Computed values

tetragonal CuAlGeS4 (space group I-4), temperature: 300, mass of: Al, mass: 65.4 by Boltzmann equation in r²SCAN, with Al's mass set to 65.4 => relative coherence contribution to the lattice thermal conductivity at 300 K (BTE, r2SCAN, one element's mass changed) 0.73 %, relative weight of four-phonon processes in the scattering of heat-conducting phonons at 300 K after changing the mass of one atomic species (r2SCAN Boltzmann transport) 16.2 %, phonon mean free path at 50% cumulative lattice thermal conductivity at 300 K (BTE, r2SCAN, one element's mass changed) 144.2 nm, r2SCAN phonon thermal conductivity in the a direction at 300 K from Boltzmann transport theory with one element's mass artificially altered 10.01 W/mK, b-direction κph at 300 K from the Peierls–Boltzmann equation at the r²SCAN level, with one element assigned a different atomic mass 10.01 W/mK, c-axis lattice thermal conductivity at 300 K from the Boltzmann transport equation in r2SCAN with the atomic mass of one element altered 14.37 W/mK
orthorhombic CsRb4GeAs3 (space group Pnma), temperature: 300, mass of: As, mass: 209.0 by Boltzmann equation in r²SCAN, with As's mass set to 209 => relative coherence contribution to the lattice thermal conductivity at 300 K (BTE, r2SCAN, one element's mass changed) 31.92 %, relative weight of four-phonon processes in the scattering of heat-conducting phonons at 300 K after changing the mass of one atomic species (r2SCAN Boltzmann transport) 12.7 %, phonon mean free path at 50% cumulative lattice thermal conductivity at 300 K (BTE, r2SCAN, one element's mass changed) 10.2 nm, r2SCAN phonon thermal conductivity in the a direction at 300 K from Boltzmann transport theory with one element's mass artificially altered 0.21 W/mK, b-direction κph at 300 K from the Peierls–Boltzmann equation at the r²SCAN level, with one element assigned a different atomic mass 0.38 W/mK, c-axis lattice thermal conductivity at 300 K from the Boltzmann transport equation in r2SCAN with the atomic mass of one element altered 0.28 W/mK